Formula	Space group	Theory	Cell volume (hexagonal axes, 30 atoms) [Å³]
scandium aluminate (ScAlO₃)	R3̄c, #167	DFT-LDA	273.3